DFT results

formula; space group; system; theory; remark; result
Y₂V₃Ge₄; #14; -; r²SCAN; -; average volume per atom 17.7 Å3/atom
P2/c ZnWO4(010) on R-3m GaGeTe(0001); -; -; r2SCAN+rVV10 with HSE06 band edges; -; "valence band offset of the film with respect to the substrate -3.65 eV; conduction band offset of the film with respect to the substrate -0.103 eV"
Rb2MoF6; P-3m1; on the lattice of Cs2MoF6; DFT-LDA; -; "mean density of states in a window of roughly ±0.2 eV centred on EF 0.872 states/eV per atom; spin polarization ratio near the Fermi energy 100 %; largest atomic spin magnetic moment 1.596 μB"
CsGa₇; #166; free carriers (electrons); r2SCAN+SOC; The undoped crystal's own electrons and holes change the coefficient by 10 μV/K or more up to 10²¹ per cm³ at 300 K, up to 10²¹ at 600 K and up to 10²¹ at 900 K, and the second set's often at heavier doping and lower temperature too. Those values hang on the overlap, and on giving electrons and holes the same relaxation time. r2SCAN can close a real gap. HSE06 gives these bands no gap; "thermoelectric power (TEP) at 600 K with doping of 1e+18 per cubic centimetre -43 μV/K; thermoelectric power (TEP) at 600 K with doping of 1e+19 per cubic centimetre -43 μV/K; thermoelectric power (TEP) at 600 K with doping of 1e+20 per cubic centimetre -42 μV/K; thermoelectric power (TEP) at 600 K with doping of 1e+21 per cubic centimetre -29 μV/K"
zinc-blende BeSe; F-43m; Se vacancy; HSE; -; "ε(+2/+1) − Ev 1.80 eV; Ec − ε(+2/+1) 1.70 eV; ε(+1/0) − Ev 1.90 eV; Ec − ε(+1/0) 1.59 eV"
AcPaNi₂Si₂; #164; -; r²SCAN; -; "perceptual lightness L* 77; CIELAB red-green coordinate a* 0.00; b* 7; C* (CIELAB color) 7"
YMn₆Ge₆; #191; -; r²SCAN; -; incompressibility 132 GPa
K2Cu2ZrTe4; Fmm2; -; r2SCAN+rVV10; -; heat of formation -0.77 eV/atom
fcc xenon; -; -; rVV10; doubtful; hole eff. mass (directional harmonic avg.) 1.129 m₀
NpTa₃O₁₀; #70; -; r²SCAN; -; absolute local spin moment on Np including SOC 1.54 μB
Ca3Ce2UAs6; C2/m; -; r2SCAN+rVV10; -; calculated band-gap energy (incl. SOC) 0.00 eV
Ba2RuPtP; P4/nmm; 99Ru Mössbauer spectrum; r2SCAN+rVV10; -; "δ(Ru) relative to metallic Ru -0.44 mm/s; Ru Mössbauer quadrupole coupling constant e²qQ 0.05 mm/s; Vzz(Ru) 0.68 ×10²¹ V/m²; η of the EFG at Ru 0.00"